Calculated properties

1. SnNb2O6 in R3m: r²SCAN ΔE_hull 30 meV per atom, cohesive energy (E_coh) 6.24 eV atom⁻¹, theoretical density 5.32 g/cm^3, spin-orbit-corrected formation energy per atom -2.553 eV atom⁻¹
2. monoclinic BGa₃N₄ in Cm: r2SCAN+rVV10 E_f -0.63 eV atom⁻¹
3. tetragonal intermetallic FeNiRh₂ in I4/mmm: r²SCAN plasma frequency 4.05 eV, Fermi velocity v_F (rms) 3.58 ×10⁵ m/s, resistivity–mean free path product (ρλ) 11.7 ×10⁻¹⁶ Ω m², ω_p,min 3.32 eV, max. plasma freq. 4.37 eV, resistivity scaling figure of merit ρλ for the best axis 10.4 ×10⁻¹⁶ Ω m²
4. Zn2Nb2Se5 in P1: r2SCAN+rVV10 theoretical density 6.02 g/cm^3, signed distance to the hull of all other phases (positive above) 71 meV per atom, cohesive energy (E_coh) 4.26 eV atom⁻¹, density of states at the Fermi level 0.16 per eV per atom
5. tetragonal mercury cadmium telluride HgCd₃Te₄ in I4̄2m, tellurium self-interstitial (Teᵢ): r2SCAN+rVV10 with HSE06 band edges zero-phonon line for electron capture in charge state +1 0.87 eV, relaxation energy E_rel (electron capture, initial charge +1) 0.18 eV, ⟨ħω⟩ (e⁻ capture, initial q = +1) 14 meV, lower bound on the Huang–Rhys factor S for electron capture in charge state +1 13.3, classical energy barrier to non-radiative electron capture by the defect in charge state +1 0.67 eV, emission maximum assuming radiative electron capture by a center of charge +1 0.69 eV
6. C12H16Br2CuN4O4 in P21/c: r2SCAN+rVV10 VBM offset between the two spin channels 0.32 eV, onset of opposite-spin states above the bottom of the conduction band 0.53 eV
7. Cr2ZnC in P63/mmc: r²SCAN interband ε_2 at 0.5 eV 32, interband ε_2 at 0.75 eV 32, interband ε_2 at 1 eV 22, interband ε_2 at 1.25 eV 26, interband ε_2 at 1.5 eV 23, interband ε_2 at 2 eV 25
8. LaTaO4 in Pbca, (010) surface: r²SCAN surface energy 1.01 J/m2
9. orthorhombic intermetallic LaY₂Ag₄Sn₄ in Immm: r²SCAN N(E_F) with SOC 0.22 per eV per atom
10. monoclinic lithium strontium nickel hydride Li₂SrNiH₆ in C2/m: r²SCAN Fröhlich binding energy for holes 109 meV, large-polaron binding energy for electrons 118 meV
11. tetragonal intermetallic Zr₂AuZn in P4/mmm: r²SCAN elastic stiffness constant C11 134 GPa, elastic stiffness constant C12 106 GPa, elastic stiffness constant C13 116 GPa, elastic stiffness constant C33 163 GPa, elastic stiffness constant C44 62.6 GPa, elastic stiffness constant C66 48.7 GPa
12. tetragonal strontium indium nitride SrInN in P4/nmm: r²SCAN atomic volume 20.8 Å³/atom
13. monoclinic BaMgO₆SrU in P2₁, temperature: 600: Boltzmann equation in PET-OMat, on a structure that the potential relaxed and DFT didn't mean relative phonon linewidth at 600 K (BTE, machine-learning potential) 10.25 %
14. orthorhombic intermetallic Sr₂Pt₂GaAl(1 1 0) surface in Ibam, 11.4 Å film: r²SCAN work function 3.00 eV
15. orthorhombic barium gallate (BaGa₂O₄) in Cmc2₁: r²SCAN mean vibrational wavenumber of the Ba sublattice 99 cm^-1, mean vibrational wavenumber of the Ga sublattice 255 cm^-1, mean vibrational wavenumber of the O sublattice 431 cm^-1
16. monoclinic calcium gallium ruthenium oxide Ca₂GaRuO₆ in P2₁/c, at 300 K: r²SCAN phonon thermal conductivity (κ_ph) 6.9 W m-1 K-1, monoisotopic lattice thermal conductivity 7.0 W m-1 K-1, lattice thermal conductivity at a grain size of 100 nm 5.0 W m-1 K-1, thermal diffusivity α (lattice only) 2.4 mm²/s, constant-volume heat capacity 2.92 MJ/(m³ K), heat-capacity-weighted anharmonic phonon linewidth as a percentage of frequency 2.0